formula & symmetry & functional & remark & top optical phonon [cm⁻¹] \\
\hline
Ca2RuNi2 & Immm, orthorhombic & GGA-PBEsol & without LO-TO splitting & 267 \\
Rb2CoO3 & Cmce, orthorhombic & r²SCAN+U & without LO-TO splitting & 743 \\
Ta2AgAl5 & P4/mmm, tetragonal & SevenNet-0 (machine-learned potential) & without LO-TO splitting & 295 \\
BaVF5 & P212121, orthorhombic & r²SCAN+U & without LO-TO splitting & 623 \\